Simulation summary

We ran r2SCAN on LaFeGeH (P4/nmm) and found that its net moment is 0.00 μB per atom.

We ran r2SCAN+rVV10 on the copper cobalt selenide Cu2CoSe3 (P6_3/mmc, No. 194) and found that its net moment is 0.00 μB per atom.

We ran r2SCAN on SrAm2(PO4)2 (R-3m, No. 166) and found that its net moment is 1.08 μB per atom.

When intermetallic Co6Rh4Pd9Sn (P4/mmm, No. 123) is calculated with r2SCAN (remark: the magnetic order is undecided), the net moment is 0.00 μB per atom.

When ordered ScZr0.5Ti0.5Co2 (P4/mmm, No. 123) ((100) in-plane biaxial strain of +3.6%) is calculated with LDA, the net moment is 0.22 μB per atom.

When Hg15Cd16MoO16Se16 (P1, No. 1) is calculated with r2SCAN (remark: the magnetic order is undecided), the net moment is 0.05 μB per atom.

When the barium bismuth oxide Ba5Bi2O2 (Cc, No. 9) is calculated with r2SCAN+rVV10, the net moment is 0.00 μB per atom.

We ran r2SCAN+U on Sr2MnSbO6 (I4/m, No. 87) and found that its net moment is 0.40 μB per atom.

When the strontium silver chloride Sr2AgCl6 (P2_1/c, No. 14) is calculated with r2SCAN+rVV10, the net moment is 0.11 μB per atom.

We ran r2SCAN on the scandium zirconium boride ScZr3B (Pm-3m, No. 221) and found that its net moment is 0.00 μB per atom.

When cubic Laves phase ZrCr2 is calculated with r2SCAN0, the net moment is 0.06 μB per atom.

We ran r2SCAN+U on SrCa7Mn5Ti3O22 (P1, No. 1) and found that its net moment is 0.29 μB per atom.

We ran r2SCAN on the scandium manganese carbide Sc2Mn17C2 (C2/m, No. 12) and found that its net moment is 0.46 μB per atom.

We ran r2SCAN+rVV10 on Ga2GeTe4 (P2_1/m, No. 11) and found that its net moment is 0.00 μB per atom.

We ran r2SCAN on alpha-NaFeO2-type SrHfN2 (R-3m) and found that its net moment is 0.00 μB per atom.

When Na2TlPuBr6 (R3) is calculated with r2SCAN+U, the net moment is 0.50 μB per atom.